{"formula": "amorphous (Hf₀.₆₂Si₀.₂₇Zr₀.₁₁)O₂", "xc": "r²SCAN+rVV10", "remark": "a learned potential made the glass", "vibrational entropy at 300 K [k_B per atom]": 2.25, "ZPE [meV/atom]": 77.1}
{"formula": "La₂RhIrGe₄", "sg": "Amm2, orthorhombic", "xc": "DFT-r2SCAN", "hull distance [meV/atom]": 1, "cohesive energy Ec [eV atom⁻¹]": 5.41, "density of states at the Fermi level [per eV per atom]": 0.45, "bare Sommerfeld coefficient [mJ/(mol K²)]": 8.40, "theoretical density [g/cm³]": 8.63, "formation energy E_f calculated with spin–orbit coupling (SOC) [eV atom⁻¹]": -0.910}
{"formula": "FeCo₈", "sg": "I4/mmm, tetragonal", "xc": "PBEsol+DMFT", "Sommerfeld coefficient [mJ/(mol K²)]": 105.12}
{"formula": "AgSnTeO₆", "sg": "C2/c, monoclinic", "xc": "DFT-r2SCAN", "heat capacity at 50 K and constant volume [J/(mol K)]": 29.7, "heat capacity at 100 K and constant volume [J/(mol K)]": 70.2, "heat capacity at 200 K and constant volume [J/(mol K)]": 131.4, "heat capacity at 298 K and constant volume [J/(mol K)]": 168.3, "heat capacity at 600 K and constant volume [J/(mol K)]": 207.0, "heat capacity at 1000 K and constant volume [J/(mol K)]": 217.8}